formula; theory; E_b(H2O) [kJ mol⁻¹]; E_b(CH3CN) [kJ mol⁻¹]; volumetric mass density [g/cm3]; pore limiting diameter [Å]
Hf-OFF zeolite with 2 Ge atoms; PBE-D4; 63.4; 90.2; 1.83; 6.0